Computed values

vdW-DF2 predicts that indium lead telluride (InPbTe) [R$\bar{3}$m] has a formation enthalpy of -0.1 eV per atom.
r2SCAN meta-GGA predicts that La2Cr2B3 [Cm] has a formation enthalpy of -0.3 eV per atom.
DFT (PBEsol) predicts that Y4Ag4SeS3Te4 [Pm] has a formation enthalpy of -1.2 eV per atom.
r2SCAN meta-GGA predicts that CsSr2OsO5 [Immm] has a formation enthalpy of -2.2 eV per atom.
vdW-DF-C09 gives IrNiAg5 [Cm] (remark: doubtful: it includes the strain energy of another functional's geometry) a formation enthalpy of 0.3 eV per atom.
r2SCAN meta-GGA predicts that Ca2IrO4 [Cmmm] has a formation enthalpy of -2.3 eV per atom.
r2SCAN+rVV10 gives cesium hydride [Pm$\bar{3}$m] a formation enthalpy of -0.3 eV per atom. As measured, CsH (rock-salt, Fm-3m) has a formation enthalpy of -54.2 kJ/mol, or -0.281 eV/atom (298 K).
r2SCAN meta-GGA predicts that Fe$_{2}$SbTe$_{3}$ [Pm] has a formation enthalpy of 0.0 eV per atom.
r2SCAN meta-GGA gives gold chromium sulfide (AuCr$_{4}$S$_{8}$) [F$\bar{4}$3m] a formation enthalpy of -0.7 eV per atom.
DFT (PBEsol) predicts that Sr2SiN2F2 [P-3m1] has a formation enthalpy of -2.0 eV per atom.
r2SCAN meta-GGA gives chromium gallium antimonide (CrGa$_{2}$Sb$_{2}$) [Ibam] a formation enthalpy of -0.1 eV per atom.
HSE06+D3 predicts that AgBi$_{7}$O$_{8}$Cl$_{8}$ [P4mm] has a formation enthalpy of -1.1 eV per atom.